Computed values

Calculations on Ti6Co5Pd (Immm) with DFT-r2SCAN yield a cell volume per atom of 13.8 Å3/atom.
With r2SCAN+rVV10, we obtain for the ML MoSe2/Ru(10-10) interface an unrelaxed separation energy per unit area of 1.519 J m-2, an out-of-plane spacing between the 2D layer and the electrode of 2.262 Å, a WF of the contact of 4.828 eV and an E_vac(with sheet) − E_vac(without sheet) of -0.243 eV.
With DFT-r2SCAN, we obtain for Sr2NiIr3As4 (P-4m2) a nickel 3d occupation number per atom of 9.0, a band center ε_3d − E_F of occupied Ni states of -1.76 eV, an iridium 5d occupation number per atom of 8.1, a band center ε_5d − E_F of occupied Ir states of -3.02 eV, an arsenic 4s occupation number per atom of 1.7 and a band center ε_4s − E_F of occupied As states of -12.03 eV.
Calculations on F-43m SiC(110) on R3c BiAlO3(11-20) with r2SCAN+rVV10 with HSE06 band edges yield a valence band offset of SiC with respect to BiAlO3 of 1.87 eV.
Calculations on IrTaNbO7 (iridium tantalum niobium oxide) (Cm, no. 8) with r2SCAN+rVV10 yield a calculated energy band gap of 0.00 eV.
Calculations on MnGa2S4 (manganese thiogallate) (I-4, no. 82) with DFT-r2SCAN yield a max. atomic moment of 4.21 Bohr magnetons, a saturation magnetization of 0.00 T and an E(lowest non-FM order) − E(FM) of -7 meV per magnetic atom.
Calculations on BaAu2As4 (barium gold arsenide) (Fddd, no. 70) with r2SCAN+rVV10 shifted to the HSE06 gap yield a RI (long-wavelength limit) of 3.74, a high-frequency relative permittivity of 14.0, an optical constant n at 589 nm of 4.86, a long-wavelength refractive-index anisotropy of 0.350, a 589 nm birefringence of 0.861 and an optical absorption edge at 1 μm⁻¹ (direct transitions only) of 1.22 eV.
With r2SCAN+rVV10 and r2SCAN, we obtain for CsTbSiS4 (P212121) (remark: signs depend on the cell's orientation) a d14 coefficient of 0.0 pC/N, a d25 coefficient of 2.6 pC/N and a d36 coefficient of -2.1 pC/N.
Calculations on CdIn2SiAs4 (I-42m) with DFT-r2SCAN yield a large-polaron binding energy for holes of 7 meV and a large-polaron binding energy for electrons of 2 meV.
Calculations on Na2AgHgCl5 (Cmc21) with r2SCAN+rVV10 yield a minimum mercury–chlorine bond distance d_min of 2.48 Å, a minimum silver–chlorine bond distance d_min of 2.51 Å and a minimum sodium–chlorine bond distance d_min of 2.78 Å.
With HSEsol, we obtain for Cd2Nb2O7 (cadmium pyroniobate) (I-42d, no. 122) a magnetic moment per atom of 0.00 μB/atom.
With r2SCAN+rVV10, we obtain for BaPd(010) with a Ga(100) overlayer a work of interfacial separation of 1.24 J m-2, a minimum distance across the interface d_min of 2.52 Å and a work function difference (Ga minus BaPd) of 2.29 eV.